DFT results

crystal	symmetry	method	result
strontium calcium magnesium phosphide (SrCaMgP2)	P3m1	DFT-r2SCAN	cell volume 130.2 Å³; number of formula units Z 1
intermetallic HfZr4Ag	P4/mmm	PET-OMat-S (machine-learned potential)	cell volume (Z = 1) 132.5 Å³; volume per atom 22.08 Å³
C4H12N2O13Si6	C2/c	r2SCAN+rVV10	cell volume (Z = 4) 1456 Å³; volume per atom 9.840 Å³
HfCu	P4/nmm	MACE-MPA-0 (machine-learned potential)	cell volume (4 atoms) 67.39 Å³
sodium tantalum niobium oxide (Na2TaNbO6)	R-3	DFT-PBEsol	cell volume (hexagonal axes, 30 atoms) 355.1 Å³
spinel Fe2ZnO4	Fd-3m	DFT-r2SCAN	cell volume 598.6 Å³; number of atoms in the cell 56
barium palladium copper phosphide (Ba2PdCuP2)	Amm2	PET-OMat-S (machine-learned potential)	cell volume 291.8 Å³; number of formula units Z 2
Pb3Si3N8	Pm	DFT-PBE	cell volume 200.0 Å³; number of atoms in the cell 14